Calculated properties

Within GGA-PBE, titanium (Fm-3m) is found to have a DOS within ~0.4 eV of E_F of 1.689 states/eV per atom.
PtTe (P-6m2) was studied in GGA-PBE, where its lowest zone-center optical phonon frequency (negative if imaginary) equals 60.75 cm^-1.
Mg4VN4 (P-43m) was studied in LAK, where its DOS within ~0.2 eV of E_F equals 0.315 states/eV per atom, its spin polarization near E_F equals 100 % and its largest local magnetic moment (spin contribution) equals 1.132 Bohr magnetons.
RbFe2S3 (Cmcm) was studied in r2SCAN meta-GGA, where its ρ equals 3.35 g/cm³, its energy relative to competing phases equals -41 meV/atom and its cohesive energy (E_coh) equals 4.09 eV atom⁻¹.